{"formula": "Nb4BSi", "sg": "P4/mcc", "xc": "r2SCAN", "cell volume [Å³]": 179.9, "number of atoms in the cell": 12, "volume per atom [Å³]": 14.99}
{"formula": "Tb5Ga2Bi2", "sg": "Cmce", "xc": "PBEsol", "cell volume [Å³]": 963.0, "number of atoms in the cell": 36, "volume per atom [Å³]": 26.75}